First-principles data

When RhCu2O2F (No. 11) is calculated with PET-MAD, harmonic, on a structure that the potential relaxed and DFT didn't, the upper-to-lower edge frequency ratio of the lowest phonon band gap (machine-learning potential, 1 if no gap) is 1.09, the zero-point energy from a machine-learned potential is 60.9 meV per atom and the vibrational entropy at 298 K by a learned potential is 135.6 J/(mol K).
When Ca2YBiO6 (R3) is calculated with r2SCAN, the Cv (T = 50 K) is 28 J/(mol K), the Cv (T = 100 K) is 86 J/(mol K), the Cv (T = 200 K) is 167 J/(mol K), the Cv (T = 298 K) is 203 J/(mol K), the Cv (T = 600 K) is 236 J/(mol K) and the Cv (T = 1000 K) is 244 J/(mol K).
We ran PBEsol+DMFT on the Ni-Zn-Ga compound Ni6Zn8Ga (No. 148) and found that its γel is 19.54 mJ/(mol K²).
We ran r2SCAN on MoGdO4Br (No. 2) and found that its Cv (T = 50 K) is 41.3 J/(mol K), its Cv (T = 100 K) is 82.6 J/(mol K), its Cv (T = 200 K) is 121.1 J/(mol K), its Cv (T = 298 K) is 139.3 J/(mol K), its Cv (T = 600 K) is 161.7 J/(mol K) and its Cv (T = 1000 K) is 169.4 J/(mol K).
We ran PBEsol+DMFT on RuB (ruthenium boride) (No. 71) and found that its γel is 1.596 mJ/(mol K²).
We ran r2SCAN on Ta2NbPd (P4/mmm) and found that its energy above the convex hull is 83 meV per atom, its cohesive energy Ec is 6.74 eV/atom, its DOS(EF) is 0.93 per eV per atom, its unrenormalized Sommerfeld coefficient γ0 is 8.80 mJ/(mol K²), its ρ is 13.54 g/cm³ and its energy of formation including the spin-orbit interaction is -0.127 eV/atom.
When Ti2GaN (titanium gallium nitride) (No. 194) is calculated with PBEsol+DMFT, the γel is 4.876 mJ/(mol K²).
When Mg2HgSe3 (magnesium mercury selenide) (No. 9) (element: Hg) is calculated with r²SCAN+rVV10, harmonic, at constant volume, the constant-volume heat capacity at 298 K (r2SCAN, harmonic approximation) is 139.8 J/(mol K).
When the (110) surface plane of Rb2NaRuF6 (rubidium sodium ruthenium fluoride) (No. 225) (9.0 Å film) is calculated with PBEsol+DMFT (remark: doubtful: the result may have an error that comes from the set-up or the analysis), the γel is 42.59 mJ/(mol K²).
We ran PBEsol+DMFT on the Li-V-Ir-Al compound LiVIrAl (No. 216) (on the lattice of LiTaIrAl) and found that its γel is 0.520 mJ/(mol K²).
We ran r2SCAN on PdCrIrO6 (palladium chromium iridium oxide) (No. 163) and found that its energy above the convex hull is 80 meV per atom, its cohesive energy Ec is 4.66 eV/atom, its DOS(EF) is 0.27 per eV per atom, its unrenormalized Sommerfeld coefficient γ0 is 5.67 mJ/(mol K²), its ρ is 8.06 g/cm³ and its energy of formation including the spin-orbit interaction is -1.144 eV/atom.
When PdZrTe2 (palladium zirconium telluride) (No. 14) is calculated with r²SCAN+rVV10, the energy above the convex hull is 23 meV per atom, the cohesive energy Ec is 4.72 eV/atom, the DOS(EF) is 0.12 per eV per atom, the unrenormalized Sommerfeld coefficient γ0 is 1.16 mJ/(mol K²), the ρ is 6.96 g/cm³ and the energy of formation including the spin-orbit interaction is -0.854 eV/atom.
When pyrite-type MgTe2 (Pa-3) is calculated with PET-OMAD-S (machine-learned potential), the linear CTE α_avg (300 K) is 14.66 ppm/K, the Grüneisen constant γ at 300 K is 1.289, the isobaric heat capacity Cp at T = 300 K is 72.99 J/(mol K) and the S_298.15 is 122.67 J/(mol K).
We ran PBEsol+DMFT on the (010) surface plane of ZrCoSi (zirconium cobalt silicide) (No. 11) (3.8 Å film) and found that its γel is 3.546 mJ/(mol K²).
When the Ca-Mg-Pd-Ag compound Ca3MgPd2Ag (No. 63) is calculated with r²SCAN, harmonic, the r2SCAN first phonon gap ω_top/ω_bottom (no gap = 1) is 1.09, the E_ZPE (r2SCAN) is 24.8 meV per atom and the harmonic vibrational entropy at 298 K from r2SCAN is 274.4 J/(mol K).
We ran r2SCAN on the Ti-Cu-Ga-Al compound TiCuGaAl (No. 47) and found that its energy above the convex hull is 0.0 meV per atom, its cohesive energy Ec is 4.17 eV/atom, its DOS(EF) is 0.40 per eV per atom, its unrenormalized Sommerfeld coefficient γ0 is 3.76 mJ/(mol K²) and its ρ is 6.04 g/cm³.